| compound | space group | functional | minimum direct energy gap less the fundamental gap with the dielectric-dependent hybrid DD-r²SCANH [eV] |
|---|---|---|---|
| TaBa₂O₃N | Pnma | DD-r²SCANH with spin-orbit coupling | 0.00 |
| Sn₂MgCaO₆ | R3 | DD-r²SCANH with spin-orbit coupling | 0.25 |